TaNb4S4 (space group Pm) / DFT (r2SCAN) / total spin moment 0.00 μB per formula unit
GdIn3 (space group Pm-3m) / DFT (PBE) (remark: in its own antiferromagnetic order) / magnetic moment per formula unit 0.00 μB
hexagonal FeGe / DFT (PBE) / magnetic moment per formula unit 0.00 μB
HfMoSe4 (space group C2/m) / DFT (LDA) / net magnetic moment 0.00 μB per formula unit
NaRuO3 (space group P21/m) / hybrid DFT (HSE06) (remark: another spin order may be lower) / net magnetisation per formula unit 1.0 μ_B
MgV2O3 (space group Immm) / r2SCAN+U / total magnetic moment 0.00 μB/formula unit
Gd2NH3 (space group Pn-3m) / hybrid DFT (HSE06) (remark: the magnetic order is undecided) / net moment 0.00 μB/formula unit
HgZrF6 (space group R-3) / DFT (r2SCAN) / total spin moment 0.00 μB per formula unit
TiMoPd6 (space group P63/mmc) / DFT (r2SCAN) / total spin moment 2.13 μB per formula unit
Mn2GeBr6 (space group C2/m) / HISS (remark: another spin order may be lower) / magnetic moment 10.00 μB/formula unit
SiSe (space group C2/m) / r2SCAN+rVV10 / net magnetisation 0.00 μB per formula unit
Na2ZnSnS4 (space group Pc) / r2SCAN+rVV10 / magnetic moment 0.00 μB/formula unit
SnTcO4 (space group I41md) / DFT (r2SCAN) / total spin moment per formula unit 0.00 μB
La3Cr2N6 (space group I4/mmm) / DFT (r2SCAN) (remark: doubtful; other calculations of this phase find no net moment) / magnetic moment 2.74 μB per formula unit
L21 Fe2TiSi / r2SCANh / magnetic moment per formula unit 0.00 μB
Ti2PbC MAX phase / DFT (r2SCAN) / total magnetic moment per formula unit 0.00 μB